Computed values

formula & space group & method & remark & result \\
\hline
Cu2Se3Si & Cc, no. 9 & HSE06+SOC & - & intrinsic carrier concentration at 900 K 8.4e+15 per cm³ \\
PtTaTe5 & Cmcm, no. 63 & r2SCAN+SOC & The undoped crystal's own electrons and holes change the coefficient by 10 μV/K or more up to 10²¹ per cm³ at 300 K, up to 10²¹ at 600 K and up to 10²¹ at 900 K, and the second set's often at heavier doping and lower temperature too. Those values, of which some even have their sign reversed, hang on the overlap, and on giving electrons and holes the same relaxation time. r2SCAN can close a real gap & intrinsic carrier concentration at 300 K 2.4e+21 per cm³; intrinsic carrier concentration at 600 K 2.4e+21 per cm³; intrinsic carrier concentration at 900 K 2.5e+21 per cm³ \\
Bi2Hf3Pt4Sb2 & I-42m, no. 121 & HSE06+SOC & - & intrinsic carrier concentration at 600 K 4e+16 per cm³; intrinsic carrier concentration at 900 K 8.3e+17 per cm³ \\
In2S3Si & P-1, no. 2 & HSE06+SOC & - & intrinsic carrier concentration at 600 K 3.4e+15 per cm³; intrinsic carrier concentration at 900 K 1.7e+17 per cm³ \\
Ag2CdSiTe3S & Cm & HSE06+SOC & - & intrinsic carrier concentration at 600 K 3e+14 per cm³; intrinsic carrier concentration at 900 K 2.7e+16 per cm³ \\
AsCdGeP & Cc, no. 9 & HSE06+SOC & - & intrinsic carrier concentration at 600 K 2e+14 per cm³; intrinsic carrier concentration at 900 K 1.5e+16 per cm³ \\